Computed values

## Mg3Pt2Sn (#26)
DFT-r2SCAN results
energy above the ground-state hull: 78 meV atom⁻¹
atomisation energy per atom: 3.95 eV atom⁻¹
Fermi-level density of states: 0.36 per eV per atom
bare electronic specific heat coefficient γ: 5.16 mJ/(mol K²)
crystallographic density Dx: 8.75 g/cm³
SOC-corrected formation energy: -0.630 eV atom⁻¹

## Sc4SiTeSe2 (#10)
DFT-r2SCAN results
energy above the ground-state hull: 39 meV atom⁻¹
atomisation energy per atom: 4.97 eV atom⁻¹
Fermi-level density of states: 0.42 per eV per atom
bare electronic specific heat coefficient γ: 7.84 mJ/(mol K²)
crystallographic density Dx: 4.70 g/cm³
SOC-corrected formation energy: -1.456 eV atom⁻¹

## Sr5Au3 (#140)
DFT-r2SCAN results
energy above the ground-state hull: 11 meV atom⁻¹
atomisation energy per atom: 3.05 eV atom⁻¹
Fermi-level density of states: 0.56 per eV per atom
bare electronic specific heat coefficient γ: 10.56 mJ/(mol K²)
crystallographic density Dx: 6.41 g/cm³
SOC-corrected formation energy: -0.648 eV atom⁻¹

## MgPd2Zn3 (#12)
DFT-r2SCAN results
energy above the ground-state hull: 52 meV atom⁻¹
atomisation energy per atom: 2.84 eV atom⁻¹
Fermi-level density of states: 0.28 per eV per atom
bare electronic specific heat coefficient γ: 3.96 mJ/(mol K²)
crystallographic density Dx: 8.18 g/cm³

## CdInSbSe (#160)
PET-OMAD-S (machine-learned potential) results
lowest optical-branch frequency at the BZ center (negative for an imaginary mode): 37.65 cm-1
average linear thermal expansion coefficient at 300 K: 3.063 ppm/K
Grüneisen coefficient at a temperature of 300 K: 0.315
heat capacity at 300 K under constant pressure: 96.68 J/(mol K)
third-law entropy at 298.15 K: 173.32 J/(mol K)

## Ga3AlO6 (R-3)
DFT-r2SCAN results
S_vib(50 K): 4 J/(mol K)
S_vib(100 K): 24 J/(mol K)
S_vib(200 K): 86 J/(mol K)
S_vib(298 K): 148 J/(mol K)
S_vib(600 K): 292 J/(mol K)
S_vib(1000 K): 413 J/(mol K)

## Ca7Co4Sn13 (#83)
DFT-r2SCAN results
energy above the ground-state hull: 68 meV atom⁻¹
atomisation energy per atom: 3.57 eV atom⁻¹
Fermi-level density of states: 0.47 per eV per atom
bare electronic specific heat coefficient γ: 26.4 mJ/(mol K²)
crystallographic density Dx: 5.97 g/cm³
SOC-corrected formation energy: -0.407 eV atom⁻¹

## Sr2AuP (Fm-3m)
DFT (LDA) results
lowest optical-branch frequency at the BZ center (negative for an imaginary mode): 76.37 cm-1
average linear thermal expansion coefficient at 300 K: 15.33 ppm/K
Grüneisen coefficient at a temperature of 300 K: 1.598
heat capacity at 300 K under constant pressure: 99.00 J/(mol K)
third-law entropy at 298.15 K: 175.28 J/(mol K)
extraordinary minus ordinary refractive index: 0.000

## PtZn2 (#63)
DFT-r2SCAN results
energy above the ground-state hull: 16 meV atom⁻¹
atomisation energy per atom: 3.37 eV atom⁻¹
Fermi-level density of states: 0.22 per eV per atom
bare electronic specific heat coefficient γ: 1.53 mJ/(mol K²)
crystallographic density Dx: 12.81 g/cm³
SOC-corrected formation energy: -0.475 eV atom⁻¹

## Hf3Au4Ge2 (#189)
DFT-r2SCAN results
energy above the ground-state hull: 72 meV atom⁻¹
atomisation energy per atom: 4.99 eV atom⁻¹
Fermi-level density of states: 0.26 per eV per atom
bare electronic specific heat coefficient γ: 5.49 mJ/(mol K²)
crystallographic density Dx: 14.86 g/cm³
SOC-corrected formation energy: -0.513 eV atom⁻¹

## InAl4As3P2 (#44)
DFT-PBEsol results
lowest optical-branch frequency at the BZ center (negative for an imaginary mode): 52.86 cm-1
average linear thermal expansion coefficient at 300 K: 2.878 ppm/K
Grüneisen coefficient at a temperature of 300 K: 0.402
heat capacity at 300 K under constant pressure: 219.4 J/(mol K)
third-law entropy at 298.15 K: 282.0 J/(mol K)

## LaYCrO6 (P-1)
PET-MAD, harmonic, at constant volume, on a structure that the potential relaxed and DFT didn't results
lattice specific heat Cv at 298 K (harmonic phonons, ML potential): 172.8 J/(mol K)

## Zr2NiAl3 (#166)
DFT-r2SCAN results
energy above the ground-state hull: 8 meV atom⁻¹
atomisation energy per atom: 5.10 eV atom⁻¹
Fermi-level density of states: 0.27 per eV per atom
bare electronic specific heat coefficient γ: 3.78 mJ/(mol K²)
crystallographic density Dx: 5.37 g/cm³

## Ta3Cu (#223)
DFT-r2SCAN results
lowest optical-branch frequency at the BZ center (negative for an imaginary mode): 64.89 cm-1
average linear thermal expansion coefficient at 300 K: 8.064 ppm/K
Grüneisen coefficient at a temperature of 300 K: 1.918
heat capacity at 300 K under constant pressure: 101.04 J/(mol K)
third-law entropy at 298.15 K: 162.88 J/(mol K)

## Mn2RhN (R-3m)
DFT-r2SCAN results
energy above the ground-state hull: 44 meV atom⁻¹
atomisation energy per atom: 4.63 eV atom⁻¹
Fermi-level density of states: 0.51 per eV per atom
bare electronic specific heat coefficient γ: 4.76 mJ/(mol K²)
crystallographic density Dx: 8.13 g/cm³

## Cs2MoI5Br (I4mm)
r²SCAN+U+rVV10 results
energy above the ground-state hull: 51 meV atom⁻¹
Fermi-level density of states: 0.37 per eV per atom
bare electronic specific heat coefficient γ: 7.83 mJ/(mol K²)
crystallographic density Dx: 4.95 g/cm³
SOC-corrected formation energy: -1.068 eV atom⁻¹

## ZrN (#194)
r²SCAN, harmonic, at constant volume results
harmonic heat capacity CV at 298 K (r2SCAN): 38.4 J/(mol K)
experiment: ZrN (Fm-3m): heat capacity = 9.65 cal/(mol K) (298.15 K, low-temperature calorimetry)

## MnCoAs2 (#164)
DFT-r2SCAN results
energy above the ground-state hull: 3 meV atom⁻¹
atomisation energy per atom: 3.76 eV atom⁻¹
Fermi-level density of states: 0.32 per eV per atom
bare electronic specific heat coefficient γ: 2.96 mJ/(mol K²)
crystallographic density Dx: 7.09 g/cm³

## VRh2Zn (#123)
DFT-r2SCAN results
energy above the ground-state hull: 60 meV atom⁻¹
atomisation energy per atom: 4.71 eV atom⁻¹
Fermi-level density of states: 0.53 per eV per atom
bare electronic specific heat coefficient γ: 5.00 mJ/(mol K²)
crystallographic density Dx: 9.92 g/cm³

## MoCo3 (#59), (100) surface plane, 4.0 Å slab
PBEsol+DMFT results
electronic specific heat coefficient: 34.332 mJ/(mol K²)

## CaLaPd2Cu2 (#164)
DFT-r2SCAN results
energy above the ground-state hull: 51 meV atom⁻¹
atomisation energy per atom: 4.16 eV atom⁻¹
Fermi-level density of states: 0.30 per eV per atom
bare electronic specific heat coefficient γ: 4.26 mJ/(mol K²)
crystallographic density Dx: 6.89 g/cm³

## Cs2RbBi2Ta3O12 (P21/m)
r²SCAN+rVV10, harmonic results
r2SCAN ratio of the top to the bottom of the first phonon gap (1 if gapless): 1.01
phonon zero-point energy computed with the r2SCAN functional: 55.4 meV atom⁻¹
vibrational entropy S_vib at 298 K (r2SCAN): 560 J/(mol K)

## SrRuIrSe6 (#149)
PBEsol+DMFT results
electronic specific heat coefficient: 9.216 mJ/(mol K²)

## α-TiPt, +4.5% [001] uniaxial strain, lateral dimensions fixed
PBEsol+DMFT results
electronic specific heat coefficient: 5.584 mJ/(mol K²)